DFT results

1. layered LiCoO2 [R-3m]: PBEsol+U m_h* (harmonic average over directions) 3.439 m_e
2. BeZnSe2 [R3m], +1% biaxial strain in the (0001) plane: r2SCAN meta-GGA m_h* (harmonic average over directions) 0.369 m_e, elastic strain energy 1.724 meV per atom, mean in-plane stress σ_∥ (positive = tensile) 1.479 GPa